Computed values

Q: What does MACE-MPA-0 (machine-learned potential) give for CaIrO3-type Ga2O3 [Cmcm]?
A: The conventional cell volume (20 atoms) is 191.9 Å³.

Task: estimate the r2SCAN result for RhGe₃O₈ [Cmmm, No. 65].
Answer: conventional cell volume 230.6 Å³, number of atoms in the cell 24 and volume per atom 9.610 Å³

Q: What does r2SCAN give for LiFe5O8 [P4332]?
A: The conventional cell volume is 571.8 Å³ and the number of atoms in the cell is 56.

Q: What does PBE+U give for ScNi₂F₈ [I4̄2m, No. 121]?
A: The conventional cell volume (Z = 2) is 247.7 Å³ and the volume per atom is 11.26 Å³.

Q: What does HSE06 give for Be5Sc [P6/mmm]?
A: The conventional cell volume (Z = 1) is 62.13 Å³ and the volume per atom is 10.36 Å³.

Task: estimate the r2SCAN+rVV10 result for Hf₂CoZnGe₂ [P3m1, No. 156].
Answer: conventional cell volume 94.58 Å³, number of formula units Z 1 and volume per atom 15.76 Å³

Task: estimate the PBE result for palmierite-type strontium orthovanadate.
Answer: conventional cell volume (hexagonal axes) 565.5 Å³, number of atoms in the cell 39 and volume per atom 14.50 Å³

Q: What does HSE06 give for TlGa₃Al₂As₆ [P3m1, No. 156]?
A: The conventional cell volume is 287.8 Å³ and the number of atoms in the cell is 12.

Task: estimate the r2SCAN result for Zr5GaSn2 [I4/mcm].
Answer: conventional cell volume (Z = 4) 691.8 Å³

Q: What does PBEsol give for tistarite (titanium(III) oxide)?
A: The conventional cell volume (hexagonal axes, Z = 6) is 305.8 Å³.

Q: What does PBEsol give for CoPt₂Ni₂ [Imm2, No. 44]?
A: The conventional cell volume is 124.9 Å³ and the number of formula units Z is 2.

Q: What does r2SCAN give for CoSn [Pm3̄m, No. 221]?
A: The conventional cell volume is 30.84 Å³, the number of atoms in the cell is 2 and the volume per atom is 15.42 Å³.

Task: estimate the r2SCAN+D4 result for LuMoO₄(IO₃) [P3, No. 143].
Answer: conventional cell volume (Z = 1) 152.5 Å³

Task: estimate the LAK result for AgCu₃Al₆ [P3m1, No. 156].
Answer: conventional cell volume 157.4 Å³ and number of atoms in the cell 10

Q: What does r2SCAN+rVV10 give for LaBi₂ [Cmce, No. 64]?
A: The conventional cell volume (Z = 8) is 792.5 Å³ and the volume per atom is 33.02 Å³.

Task: estimate the HSE06 result for Zr3In [Pmmm].
Answer: conventional cell volume (4 atoms) 90.39 Å³